r2SCAN gives CdThAsN in #166 a Vzz(As) of 6.92 ×10²¹ V/m², a ηQ(As) of 0.00, a magnitude of the As quadrupole coupling constant of 52.0 MHz, a position of the highest-frequency peak in the arsenic NQR spectrum of 26.0 MHz, a Vzz(N) of -1.58 ×10²¹ V/m² and a ηQ(N) of 0.00.

r2SCAN predicts that NiFe2Nb in #123 has an E_form of 0.02 eV atom⁻¹.

r²SCAN + SOC predicts that conduction electrons in monoclinic K2TeCl6 has a peak relaxation-time-normalized power factor at 300 K of 6.1 ×10¹⁰ W/(m K² s), a peak relaxation-time-normalized power factor at 600 K of 8.7 ×10¹⁰ W/(m K² s) and a peak relaxation-time-normalized power factor at 900 K of 8.2 ×10¹⁰ W/(m K² s).

r2SCAN gives Ag3ScY4 in #47 a C11 of 89.5 GPa, a C12 of 47.7 GPa, a C13 of 45.9 GPa, a C22 of 102 GPa, a C23 of 32.9 GPa and a C33 of 108 GPa.